- SnS(100) [Pnma] on Ge(111) [Fd-3m]: r2SCAN+rVV10 with HSE06 band edges valence-band edge of SnS above that of Ge -1.07 eV, conduction-band edge of SnS above that of Ge -0.513 eV
- calcium niobium oxide CaNb<sub>2</sub>O<sub>6</sub> [C2/m, No. 12]: GGA-PBEsol Debye temperature derived from elastic moduli 469.2 K
- hafnium arsenide Hf<sub>7</sub>As<sub>4</sub> [C2/m, No. 12]: r²SCAN total magnetic moment per atom 0.05 Bohr magnetons per atom
- cobalt zinc silicide Co<sub>2</sub>ZnSi [P-6m2, No. 187], (10-11) surface: r²SCAN E<sub>surf</sub> 1.76 J/m²
- FeAlAg<sub>2</sub>Cl<sub>6</sub>I<sub>2</sub> [P1, No. 1], 2:2 superlattice: GGA-PBEsol maximum atom-resolved spin moment 3.572 μB
- intermetallic Sr<sub>2</sub>CuAu<sub>2</sub> [C2/m, No. 12]: r²SCAN Cu 3d orbital occupancy per atom 9.9, DOS-weighted average of E − E<sub>F</sub> over occupied Cu 3d states -2.64 eV, Au 5d orbital occupancy per atom 9.8, DOS-weighted average of E − E<sub>F</sub> over occupied Au 5d states -4.76 eV
- CdY/HfSiO<sub>4</sub> interface: r²SCAN (remark: a learned potential made the glass; this method failed a lab check: effective work function on HfO₂) effective work function of the metal on the dielectric 3.67 eV
- lanthanum yttrium gold silicide LaYAuSi<sub>3</sub> [Fmmm, No. 69], Zn<sub>Au</sub>, 1 out of 4: PET-OMAD-S (machine-learned potential) substitutional energy 0.94 eV